DFT results

CoAuF5 (C2/c)
functional: r²SCAN+U
splitting between the top valence band and the next same-spin band: 0.18 eV

Ga6Se5S4 (Pmmn)
functional: HSE06+D3
theoretical electronic band gap: 1.83 eV